DFT results

P in P42/mnm; r2SCAN+D3(BJ) (remark: doubtful); unit-cell edge length c 5.932 Å
orthorhombic rubidium magnesium hydride Rb4Mg3H10 in Cmce, #64, substitutional zinc impurity at the magnesium site, site 4a at 0 0 0, in equilibrium with the phases into which the crystal would decompose; r2SCAN with HSE06 band edges; formation energy E_f of the defect with charge +2 for a Fermi level at the top of the valence band -2.20 eV; formation energy E_f of the defect with charge 0 for a Fermi level at the top of the valence band 1.27 eV; formation energy E_f of the defect with charge -1 for a Fermi level at the top of the valence band 5.98 eV; formation energy E_f of the defect with charge -2 for a Fermi level at the top of the valence band 11.00 eV
orthorhombic lutetium copper oxide LuCuO3 in Pbcm, #57; sX-LDA; calculated energy gap 2.54 eV
tetragonal lithium thallium gallium telluride Li2TlGaTe4 in I-4, #82, +1% uniaxial strain along [001]; PBEsol+D3; E_strained − E_unstrained 0.193 meV atom⁻¹; tension-positive uniaxial stress 0.198 GPa
orthorhombic indium gallium phosphide InGa2P3 in Cmc21, #36; revM06; calculated energy gap 3.40 eV
orthorhombic ordered Hf1.5Ti0.5N(0 1 1) slab in Amm2, #38, top layer Hf, then N; r²SCAN; work function 3.90 eV
monoclinic SrCu(TeO3)2 in C2/c, #15, at 300 K; r²SCAN; intragrain lattice thermal conductivity along a for a grain size of 100 nm 1.4 W m-1 K-1; κL ∥ b (within one 100 nm grain) 2.6 W m-1 K-1; intragranular κ_lat along the c axis (grain size 100 nm) 1.8 W m-1 K-1
monoclinic YRhZn3 intermetallic in P21/m, #11; r²SCAN; elastic constant C11 125 GPa; elastic constant C12 58.3 GPa; elastic constant C13 98.2 GPa; elastic constant C22 154 GPa; elastic constant C23 77.4 GPa; elastic constant C33 122 GPa
cubic Zr6AgAu intermetallic in Pm-3, #200; r²SCAN; absorption cross section per particle volume (C_abs/V) for a small sphere immersed in water, 400 to 700 nm 16 μm²/μm³; absorption cross section per particle volume (C_abs/V) for a small sphere immersed in water, 700 to 1350 nm 3.2 μm²/μm³
tetragonal Ti2NbIr intermetallic in P42/mmc, #131; r²SCAN; hyperbolic bandwidth 0.00 eV; average interband ε₂ between 800 and 2500 nm 50
BaCaMn2O5 in P4/mmm; r2SCAN+U; electron eff. mass (ab plane) 0.73 mₑ
orthorhombic Ti6TaRh5 intermetallic in Immm, #71; r²SCAN; plasma energy 3.60 eV; root-mean-square Fermi velocity 3.32 ×10⁵ m/s; product of electrical resistivity ρ and carrier mean free path λ 13.6 ×10⁻¹⁶ Ω m²; ħω_p,min 2.83 eV; ωp,max 4.59 eV; resistivity scaling figure of merit ρλ for the best axis 8.54 ×10⁻¹⁶ Ω m²
stannite CuZn2InS4 in I-42m, #121; r²SCAN (remark: signs depend on the cell's orientation); nonlinear optical coefficient d14 5.11 pm/V
monoclinic nickel ruthenium phosphide NiRu3P4 in Pm, #6; r²SCAN; E_f -0.59 eV atom⁻¹
KMgTiCl6 in C2/c; r2SCAN+U+rVV10; atomic volume 26.6 Å³ per atom
KCo2RhCl8 in R-3; r2SCAN+U+rVV10; distance between the nearest cobalt and chlorine atoms 2.20 Å; distance between the nearest rhodium and chlorine atoms 2.35 Å; distance between the nearest potassium and chlorine atoms 3.51 Å